DFT results

Na2SiO3 [Cmc2_1] by BEEF-vdW → volume of the conventional unit cell (Z = 4) 319.4 Å³, volume per atom 13.31 Å³
SrZn2F6 [P-31m] by r²SCAN → volume of the conventional unit cell 127.2 Å³, number of atoms in the cell 9